DFT results

C8H5NO6 (C2/c); r²SCAN+rVV10; density-of-states mass of conduction electrons 15 m_e; effective density of states in the conduction band at 300 K 1.4e+21 cm⁻³; energy offset of the second conduction band from the first 0.00 eV; hole effective mass m_h* 7.9 m_e; m*_DOS,h 10 m_e; hole effective density of states (Nv) at 300 K 8.3e+20 cm⁻³
Cs2RbAg3P2 (R-3m); r²SCAN+rVV10; Cs-site V_zz 2.72 ×10²¹ V/m²; η_Q(Cs) 0.00; Cs NQCC (absolute value) 0.225 MHz; highest NQR transition frequency for Cs 0.048 MHz; Rb-site V_zz -3.16 ×10²¹ V/m²; η_Q(Rb) 0.00
non-crystalline Ge₂₄Si₁₀Te₂₅Se₄₁ (at.%); r²SCAN+rVV10 (remark: a learned potential made the glass); optical relative permittivity ε_opt 8.43; zero-frequency dielectric constant 13.8
triclinic Na₆MnF₁₂ (No. 2); HSE06 hybrid DFT; max abs(m) in Mn atomic spheres 2.54 μ_B; max abs(m) in F atomic spheres 0.48 μ_B
Cu3Si (Pmmn), (001) surface, ending in Cu over Si; r2SCAN meta-GGA; work function 4.68 eV
cubic Ba₂NpAmO₆ (No. 225); r2SCAN meta-GGA; absolute value of the spin moment μ_S at the Np site (SOC included) 1.74 μ_B; absolute value of the spin moment μ_S at the Am site (SOC included) 4.97 μ_B
GaIr2O6 (P321); r2SCAN meta-GGA; total magnetic moment per atom 0.00 Bohr magnetons per atom
(101)-oriented monoclinic ZrP₂O₅F₄ surface (No. 11); r²SCAN+rVV10; surface energy 0.14 J/m2